crystal  theory  remark  AF thermal conductivity at room temperature [W/(m·K)]  thermal diffusivity (300 K) [mm²/s]
a-HfO2-TiO2-Ta2O5 (26.2 mol% TiO2 and 9.3 mol% Ta2O5, balance HfO2)  r2SCAN+rVV10  a learned potential made the glass; this method failed its lab check; its conductivities tend to be low  0.844  0.334
a-Ga22Sn24Te54  r2SCAN+rVV10  a learned potential made the glass; this method failed its lab check; its conductivities tend to be low  0.161  0.132
a-Ta2O5-MgO-HfO2 (37 mol% Ta2O5 and 12.3 mol% HfO2, balance MgO)  r2SCAN+rVV10  a learned potential made the glass; this method failed its lab check; its conductivities tend to be low  0.789  0.323
a-As5Se15Te80  r2SCAN+rVV10  a learned potential made the glass; this method failed its lab check; its conductivities tend to be low  0.143  0.125
a-Al2O3-HfO2-TiO2 (38.9 mol% Al2O3 and 6.9 mol% TiO2, balance HfO2)  r2SCAN+rVV10  a learned potential made the glass; this method failed its lab check; its conductivities tend to be low  0.927  0.368
a-Ge50S35Sn15  r2SCAN+rVV10  a learned potential made the glass; this method failed its lab check; its conductivities tend to be low  0.270  0.167
a-In0.85Mg0.15O1.425  r2SCAN+rVV10  a learned potential made the glass; this method failed its lab check; its conductivities tend to be low  0.766  0.309
a-Ge19Sb27Se54  r2SCAN+rVV10  a learned potential made the glass; this method failed its lab check; its conductivities tend to be low  0.162  0.120
a-HfO2-BaO-SiO2-Al2O3 (28.3 mol% BaO, 20.9 mol% SiO2 and 4.7 mol% Al2O3, balance HfO2)  r2SCAN+rVV10  a learned potential made the glass; this method failed its lab check; its conductivities tend to be low  0.531  0.259
amorphous Si45As6Se49  r2SCAN+rVV10  a learned potential made the glass; this method failed its lab check; its conductivities tend to be low  0.204  0.157
a-Sb18Se30Te52  r2SCAN+rVV10  a learned potential made the glass; this method failed its lab check; its conductivities tend to be low  0.153  0.129
amorphous Sn59Zn41 oxide  r2SCAN+rVV10  a learned potential made the glass; this method failed its lab check; its conductivities tend to be low  0.818  0.315